RuPt2Al4 (R-3m)
functional: DFT (r2SCAN)
permittivity at 633 nm (ε1): 6.5
permittivity at 633 nm (ε2): 13

AgCu (P4/mmm), (110) slab, t_film = 4.1 Å
functional: vdW-DF-C09
work function: 4.52 eV

Zr3Co2 (C2/m)
functional: DFT (r2SCAN)
shear modulus: 39 GPa

Zr2InS (R3m)
functional: DFT (r2SCAN)
mean Bader basin volume (Zr): 16.8 Å³
mean Bader basin volume (In): 29.3 Å³
mean Bader basin volume (S): 20.3 Å³

BaSr2As6 (Cmmm)
functional: r2SCAN+rVV10
width of hyperbolic range: 0.25 eV
mean interband ε2 from 800 to 2500 nm: 24

UCo (I213), (110) surface, 8.8 Å film
functional: DFT-PBEsol
calculated band gap: 0.00 eV

NiGa5 (I4/mcm), (001) slab, terminated by half a plane of Ga over 2 Ga
functional: DFT (r2SCAN)
surface energy: 0.91 J/m2

K2AgAs (Cmcm)
functional: hybrid DFT (HSE06)
formation energy: -0.44 eV/atom

defect zinc-blende Si3P4
functional: DFT (r2SCAN)
rms displacement along one axis at 298 K (Si): 0.077 Å
rms displacement along one axis at 298 K (P): 0.080 Å

BaAl4S7 (Pmn21), (100) slab, terminated by BaS over AlS2 and, on the other side, terminated by AlS2 over Al2S2
functional: DFT (r2SCAN)
mean surface energy: 0.59 J/m²
filled surface states above valence top: 0.65 eV
empty surface states below conduction bottom: 0.31 eV
mean tensile surface stress averaged over directions: 0.0 N/m

NpPd2Si2 (I4/mmm), +3.6% biaxial strain in the (110) plane
functional: CHGNet 0.3.0 (machine-learned potential)
remark: not the ground state
volume: 17.6 Å³/atom

LiSrCrF6 (P312)
functional: DFT (r2SCAN)
largest spin moment on one atom: 2.849 μB

FrK2Cu3As2 (R-3m)
functional: r2SCAN+rVV10
energy above hull: 0.0 meV/atom
density: 5.17 g/cm³
formation energy with spin-orbit coupling: -0.376 eV/atom

ZnAgIn (P4/nmm), on the lattice of AuAgIn
functional: WC
density of states within about 0.2 eV of the Fermi level: 0.261 states/eV per atom

Ru7Al2 (P-3m1), using the Fe7Al2 cell parameters
functional: BEEF-vdW
density of states within about 0.2 eV of the Fermi level: 0.747 states/eV per atom
spin polarisation near the Fermi level: -13.54 %
largest spin moment on one atom: 0.756 μB

Ba4SSe3 (Cmmm), under biaxial strain of +2.4% in the (100) plane, other dimensions fixed
functional: B1WC
calculated band gap: 2.95 eV

C15H18N2O2S (P-1)
functional: r2SCAN+rVV10
energy above hull: 171 meV/atom
cohesive energy: 4.79 eV/atom
density: 1.45 g/cm³

Mo2Sn3Sb (Fmm2)
functional: DFT-PBEsol
volume: 20.3 Å³/atom

LaYMo2O8 (I-4)
functional: r2SCAN+U
mean Bader basin volume (La): 17.1 Å³
mean Bader basin volume (Y): 12.2 Å³
mean Bader basin volume (Mo): 11.0 Å³
mean Bader basin volume (O): 13.5 Å³

SrGdCuTe3 (Cmcm)
functional: hybrid DFT (HSE06)
calculated band gap: 1.18 eV

Sc4Ir2PtZn (R-3m)
functional: DFT (r2SCAN)
plasma frequency: 4.16 eV
rms Fermi velocity: 5.44 ×10⁵ m/s
resistivity times mean free path: 16.0 ×10⁻¹⁶ Ω m²
lowest plasma frequency: 3.93 eV
highest plasma frequency: 4.27 eV
resistivity times mean free path along best axis: 15.5 ×10⁻¹⁶ Ω m²

Fr2TlInCl6 (Fm-3m)
functional: PBEsol+D3(BJ)-ATM+SOC
lowest optical phonon at the zone centre (negative if imaginary): -29.23 cm⁻¹

LiCoO2(10-14) [R-3m] contacted by ZrSi2(010) [Cmcm]
functional: r2SCAN+rVV10 with HSE06 band edges
remark: this method failed a lab check: a barrier's change between two metals on one substrate
electron barrier: 1.48 eV
hole barrier: 2.77 eV

AgGaAl4S8 (P-42m)
functional: DFT (r2SCAN)
calculated band gap: 2.32 eV